With DFT (LDA), we obtain for NTaV [P3m1, #156] a DOS near E_F (about ±0.4 eV) of 0.538 states/eV per atom.
With TASK, we obtain for Au substituting for Ag in AgCu6 [I4/mmm] (1 in 5) a DOS near E_F (about ±0.4 eV) of 0.261 states/eV per atom.